When a Tm atom occupying a Zn lattice site in ZnO in No. 216 (in the growth environment that most promotes this defect) is calculated with r²SCAN with HSE06 band edges (remark: further charges may be stable), the formation energy ΔE<sub>f</sub> with the Fermi level at the center of the bandgap is -0.05 eV.

When a Pm atom occupying a Sm lattice site in double perovskite Sr<sub>2</sub>SmSbO<sub>6</sub> (in the growth environment that most promotes this defect) is calculated with r²SCAN with HSE06 band edges (remark: further charges may be stable), the formation energy ΔE<sub>f</sub> with the Fermi level at the center of the bandgap is -0.10 eV.

When a Ge atom occupying a Zn lattice site in ZnInGaO<sub>4</sub> in No. 160 (in the growth environment that most promotes this defect) is calculated with r²SCAN with HSE06 band edges (remark: further charges may be stable), the formation energy ΔE<sub>f</sub> with the Fermi level at the center of the bandgap is -2.26 eV.

When a Br atom occupying a Se lattice site in 3R-MoSe<sub>2</sub> (under growth conditions most conducive to the defect, on the 3a site at (0, 0, 0.42)) is calculated with r²SCAN+rVV10 with HSE06 band edges, the formation energy ΔE<sub>f</sub> with the Fermi level at the center of the bandgap is 1.11 eV.

When an O vacancy in ordered PbZr<sub>0.5</sub>Ti<sub>0.5</sub>O<sub>3</sub> in No. 160 (9b site (0.17, 0.83, 0.29), under growth conditions most favorable to the defect) is calculated with r²SCAN with HSE06 band edges (remark: further charges may be stable), the formation energy ΔE<sub>f</sub> with the Fermi level at the center of the bandgap is 1.00 eV.

When N on O's site in Ba2OTe in P4/nmm (in the growth that favours it most) is calculated with r²SCAN+rVV10 with HSE06 band edges, the formation energy ΔE<sub>f</sub> with the Fermi level at the center of the bandgap is 1.31 eV.

We ran r²SCAN+rVV10 with HSE06 band edges on an As atom occupying a Se lattice site in TeSe<sub>5</sub> in No. 5 (2b site (0, 0.95, 0.5), under growth conditions most favorable to the defect) and found that its formation energy ΔE<sub>f</sub> with the Fermi level at the center of the bandgap is 0.52 eV.

We ran r²SCAN+rVV10 with HSE06 band edges on S on the As site in InAsS<sub>3</sub> in No. 36 (in the growth environment that most promotes this defect) and found that its formation energy ΔE<sub>f</sub> with the Fermi level at the center of the bandgap is 0.78 eV.

When a F atom occupying an O lattice site in xenotime-type ScAsO<sub>4</sub> (in the growth environment that most promotes this defect) is calculated with r²SCAN with HSE06 band edges, the formation energy ΔE<sub>f</sub> with the Fermi level at the center of the bandgap is 1.18 eV.

We ran r²SCAN+rVV10 with HSE06 band edges on a F atom occupying an O lattice site in K<sub>5</sub>AgO<sub>2</sub>S in No. 123 (in the growth environment that most promotes this defect) and found that its formation energy ΔE<sub>f</sub> with the Fermi level at the center of the bandgap is 1.53 eV.

When an O self-interstitial in yttrium gallium garnet (Y<sub>3</sub>Ga<sub>5</sub>O<sub>12</sub>) (in the growth environment that most promotes this defect) is calculated with r²SCAN with HSE06 band edges (remark: further charges may be stable), the formation energy ΔE<sub>f</sub> with the Fermi level at the center of the bandgap is 3.14 eV.

When a F atom occupying an O lattice site in ZrGe<sub>2</sub>O<sub>6</sub> in No. 15 (at (0.13, 0.49, 0.95), Wyckoff 8f, defect E<sub>form</sub> minimized over allowed chemical potentials) is calculated with r²SCAN with HSE06 band edges (remark: further charges may be stable), the formation energy ΔE<sub>f</sub> with the Fermi level at the center of the bandgap is 0.29 eV.